- KAlTe<sub>2</sub> (I4/mcm, No. 140), temperature: 300, mass of: K, mass: 85.5: Boltzmann equation in r2SCAN+rVV10, with K's mass set to 85.5 relative coherence contribution to the lattice thermal conductivity at 300 K (BTE, r2SCAN, one element's mass changed) 3.71 %, four-phonon scattering fraction for heat-carrying modes at 300 K from the Boltzmann transport equation with r2SCAN and an altered atomic mass for one element 22.2 %, phonon mean free path at 50% cumulative lattice thermal conductivity at 300 K (BTE, r2SCAN, one element's mass changed) 10.1 nm, lattice thermal conductivity along the a axis at 300 K from the Boltzmann transport equation in r2SCAN with the atomic mass of one element changed 1.08 W m⁻¹ K⁻¹, κ<sub>l</sub>,b (300 K, BTE, r2SCAN, mass substitution on one element) 1.08 W m⁻¹ K⁻¹, κ<sub>ph</sub> ∥ c (300 K, phonon BTE, DFT-r2SCAN, modified mass for one element) 3.75 W m⁻¹ K⁻¹
- Ag<sub>3</sub>Ga<sub>3</sub>SiSe<sub>8</sub> (P-4, No. 81), temperature: 300, mass of: Ag, mass: 63.5: Boltzmann equation in r2SCAN, with Ag's mass set to 63.5 relative coherence contribution to the lattice thermal conductivity at 300 K (BTE, r2SCAN, one element's mass changed) 14.14 %, four-phonon scattering fraction for heat-carrying modes at 300 K from the Boltzmann transport equation with r2SCAN and an altered atomic mass for one element 22.8 %, phonon mean free path at 50% cumulative lattice thermal conductivity at 300 K (BTE, r2SCAN, one element's mass changed) 40.6 nm, lattice thermal conductivity along the a axis at 300 K from the Boltzmann transport equation in r2SCAN with the atomic mass of one element changed 1.13 W m⁻¹ K⁻¹, κ<sub>l</sub>,b (300 K, BTE, r2SCAN, mass substitution on one element) 1.13 W m⁻¹ K⁻¹, κ<sub>ph</sub> ∥ c (300 K, phonon BTE, DFT-r2SCAN, modified mass for one element) 1.00 W m⁻¹ K⁻¹